We ran r²SCAN+rVV10 on monolayer BiOCl on TaN(100) (remark: the sheet didn't stay whole) and found that its work function of the contact is 3.054 eV.